With DFT-r2SCAN, we obtain for TiZr$_2$Pb$_3$O$_9$ (space group Cm, monoclinic) a B/G of 2.58, a longitudinal elastic wave velocity (v$_l$) of 4.87 km s⁻¹, a v$_t$ of 2.46 km s⁻¹, a v$_m$ of 2.76 km s⁻¹, a θ$_D$ of 341 K and a theoretical minimum κ$_L$ of 0.94 W/(m·K).
Calculations on orthorhombic VPO$_4$ (space group Cmcm, orthorhombic) with r2SCAN+U yield a B/G of 1.73, a longitudinal elastic wave velocity (v$_l$) of 7.50 km s⁻¹, a v$_t$ of 4.29 km s⁻¹, a v$_m$ of 4.76 km s⁻¹, a θ$_D$ of 642 K and a theoretical minimum κ$_L$ of 1.8 W/(m·K).
With DFT-r2SCAN, we obtain for Hf$_6$GeSb$_2$ (space group P$\bar{6}$2m, hexagonal) (remark: metallic, and in good metals electrons carry most of the heat) a B/G of 2.03, a longitudinal elastic wave velocity (v$_l$) of 4.24 km s⁻¹, a v$_t$ of 2.31 km s⁻¹, a v$_m$ of 2.58 km s⁻¹, a θ$_D$ of 278 K and a theoretical minimum κ$_L$ of 0.65 W/(m·K).
Calculations on Ir$_6$Sc$_2$B (space group Fm$\bar{3}$m, cubic) with DFT-r2SCAN (remark: metallic, and in good metals electrons carry most of the heat) yield a B/G of 1.89, a longitudinal elastic wave velocity (v$_l$) of 5.32 km s⁻¹, a v$_t$ of 2.97 km s⁻¹, a v$_m$ of 3.30 km s⁻¹, a θ$_D$ of 405 K and a theoretical minimum κ$_L$ of 1.1 W/(m·K).
With DFT-r2SCAN, we obtain for ScGd$_3$O$_6$ (space group R$\bar{3}$, rhombohedral) a B/G of 2.43, a longitudinal elastic wave velocity (v$_l$) of 5.78 km s⁻¹, a v$_t$ of 2.98 km s⁻¹, a v$_m$ of 3.34 km s⁻¹, a θ$_D$ of 406 K and a theoretical minimum κ$_L$ of 1.1 W/(m·K).
With r2SCAN+rVV10, we obtain for SrS$_2$ (space group C2/c, monoclinic) a B/G of 2.14, a longitudinal elastic wave velocity (v$_l$) of 4.76 km s⁻¹, a v$_t$ of 2.55 km s⁻¹, a v$_m$ of 2.85 km s⁻¹, a θ$_D$ of 289 K and a theoretical minimum κ$_L$ of 0.64 W/(m·K).
With DFT-r2SCAN, we obtain for PdTaSi (space group Pnma, orthorhombic) (remark: metallic, and in good metals electrons carry most of the heat) a B/G of 2.46, a longitudinal elastic wave velocity (v$_l$) of 5.39 km s⁻¹, a v$_t$ of 2.76 km s⁻¹, a v$_m$ of 3.10 km s⁻¹, a θ$_D$ of 374 K and a theoretical minimum κ$_L$ of 1.0 W/(m·K).
Calculations on Ca$_4$Li$_2$Si$_4$O$_{13}$ (space group P$\bar{1}$, triclinic) with DFT-r2SCAN yield a B/G of 1.72, a longitudinal elastic wave velocity (v$_l$) of 7.24 km s⁻¹, a v$_t$ of 4.15 km s⁻¹, a v$_m$ of 4.61 km s⁻¹, a θ$_D$ of 594 K and a theoretical minimum κ$_L$ of 1.6 W/(m·K).
With r2SCAN+rVV10, we obtain for BSe (space group R$\bar{3}$m, rhombohedral) a B/G of 1.27, a longitudinal elastic wave velocity (v$_l$) of 4.78 km s⁻¹, a v$_t$ of 2.96 km s⁻¹, a v$_m$ of 3.26 km s⁻¹, a θ$_D$ of 383 K and a theoretical minimum κ$_L$ of 0.93 W/(m·K).
With DFT-r2SCAN, we obtain for Zn$_4$B$_6$O$_{12}$S (space group I$\bar{4}$3m, cubic) a B/G of 2.11, a longitudinal elastic wave velocity (v$_l$) of 8.70 km s⁻¹, a v$_t$ of 4.69 km s⁻¹, a v$_m$ of 5.23 km s⁻¹, a θ$_D$ of 733 K and a theoretical minimum κ$_L$ of 2.2 W/(m·K).
Calculations on DyCrTeO6 (space group P-31c) with r2SCAN+U yield a B/G of 2.02, a longitudinal elastic wave velocity (v$_l$) of 6.46 km s⁻¹, a v$_t$ of 3.52 km s⁻¹, a v$_m$ of 3.93 km s⁻¹, a θ$_D$ of 508 K and a theoretical minimum κ$_L$ of 1.4 W/(m·K).
With DFT-r2SCAN, we obtain for monoclinic double perovskite TaHoSr$_2$O$_6$ a B/G of 1.85, a longitudinal elastic wave velocity (v$_l$) of 6.00 km s⁻¹, a v$_t$ of 3.36 km s⁻¹, a v$_m$ of 3.74 km s⁻¹, a θ$_D$ of 462 K and a theoretical minimum κ$_L$ of 1.2 W/(m·K).
With DFT-r2SCAN, we obtain for ZnRh$_2$YSr (space group Imm2, orthorhombic) (remark: metallic, and in good metals electrons carry most of the heat) a B/G of 2.86, a longitudinal elastic wave velocity (v$_l$) of 4.25 km s⁻¹, a v$_t$ of 2.08 km s⁻¹, a v$_m$ of 2.33 km s⁻¹, a θ$_D$ of 252 K and a theoretical minimum κ$_L$ of 0.62 W/(m·K).
Calculations on Pd$_5$Y$_4$Ca (space group P4/mmm, tetragonal) with DFT-r2SCAN (remark: metallic, and in good metals electrons carry most of the heat) yield a B/G of 2.59, a longitudinal elastic wave velocity (v$_l$) of 4.19 km s⁻¹, a v$_t$ of 2.12 km s⁻¹, a v$_m$ of 2.37 km s⁻¹, a θ$_D$ of 254 K and a theoretical minimum κ$_L$ of 0.61 W/(m·K).
Calculations on xilingolite (Bi$_2$Pb$_3$S$_6$) with r2SCAN+rVV10 yield a B/G of 2.22, a longitudinal elastic wave velocity (v$_l$) of 3.39 km s⁻¹, a v$_t$ of 1.80 km s⁻¹, a v$_m$ of 2.01 km s⁻¹, a θ$_D$ of 201 K and a theoretical minimum κ$_L$ of 0.44 W/(m·K).
Calculations on Sm2O2S (space group P-3m1) with DFT-r2SCAN yield a B/G of 1.88, a longitudinal elastic wave velocity (v$_l$) of 5.52 km s⁻¹, a v$_t$ of 3.08 km s⁻¹, a v$_m$ of 3.43 km s⁻¹, a θ$_D$ of 391 K and a theoretical minimum κ$_L$ of 0.95 W/(m·K).
Calculations on ordered Ba$_{0.5}$Sr$_{0.5}$Ag (space group Fm$\bar{3}$m, cubic) with DFT-r2SCAN (remark: metallic, and in good metals electrons carry most of the heat) yield a B/G of 2.12, a longitudinal elastic wave velocity (v$_l$) of 2.83 km s⁻¹, a v$_t$ of 1.52 km s⁻¹, a v$_m$ of 1.70 km s⁻¹, a θ$_D$ of 160 K and a theoretical minimum κ$_L$ of 0.32 W/(m·K).
Calculations on CeSi5 (space group Immm) with DFT-r2SCAN (remark: metallic, and in good metals electrons carry most of the heat) yield a B/G of 1.42, a longitudinal elastic wave velocity (v$_l$) of 6.21 km s⁻¹, a v$_t$ of 3.74 km s⁻¹, a v$_m$ of 4.13 km s⁻¹, a θ$_D$ of 474 K and a theoretical minimum κ$_L$ of 1.1 W/(m·K).
With DFT-r2SCAN, we obtain for alpha-AlF3 (space group R-3c) a B/G of 0.67, a longitudinal elastic wave velocity (v$_l$) of 6.56 km s⁻¹, a v$_t$ of 4.63 km s⁻¹, a v$_m$ of 5.02 km s⁻¹, a θ$_D$ of 678 K and a theoretical minimum κ$_L$ of 1.8 W/(m·K).
Calculations on Ca$_3$SeO$_{10}$Te$_2$ (space group P2$_1$, monoclinic) with DFT-r2SCAN yield a B/G of 2.54, a longitudinal elastic wave velocity (v$_l$) of 4.18 km s⁻¹, a v$_t$ of 2.12 km s⁻¹, a v$_m$ of 2.38 km s⁻¹, a θ$_D$ of 283 K and a theoretical minimum κ$_L$ of 0.75 W/(m·K).
Calculations on PdAsTe (space group P2$_1$3, cubic) with DFT-r2SCAN (remark: metallic, and in good metals electrons carry most of the heat) yield a B/G of 2.44, a longitudinal elastic wave velocity (v$_l$) of 4.31 km s⁻¹, a v$_t$ of 2.22 km s⁻¹, a v$_m$ of 2.49 km s⁻¹, a θ$_D$ of 266 K and a theoretical minimum κ$_L$ of 0.63 W/(m·K).
With DFT-r2SCAN, we obtain for Sc$_4$CSb$_2$ (space group I4/mmm, tetragonal) (remark: metallic, and in good metals electrons carry most of the heat) a B/G of 1.77, a longitudinal elastic wave velocity (v$_l$) of 5.45 km s⁻¹, a v$_t$ of 3.10 km s⁻¹, a v$_m$ of 3.44 km s⁻¹, a θ$_D$ of 372 K and a theoretical minimum κ$_L$ of 0.85 W/(m·K).
With DFT-r2SCAN, we obtain for RuRhBaO$_6$ (space group P312, trigonal) a B/G of 2.71, a longitudinal elastic wave velocity (v$_l$) of 5.14 km s⁻¹, a v$_t$ of 2.56 km s⁻¹, a v$_m$ of 2.87 km s⁻¹, a θ$_D$ of 348 K and a theoretical minimum κ$_L$ of 0.95 W/(m·K).
With DFT-r2SCAN, we obtain for tetragonal LaOF a B/G of 2.20, a longitudinal elastic wave velocity (v$_l$) of 5.55 km s⁻¹, a v$_t$ of 2.95 km s⁻¹, a v$_m$ of 3.30 km s⁻¹, a θ$_D$ of 388 K and a theoretical minimum κ$_L$ of 1.0 W/(m·K).